Simulation summary

HfSiC<sub>2</sub> (P-4m2, tetragonal)
functional: DFT-PBE
ΔE<sub>f</sub>: 0.02 eV per atom

Sc2Nb3 (I4/mmm)
functional: DFT-PBE
ΔE<sub>f</sub>: 0.21 eV per atom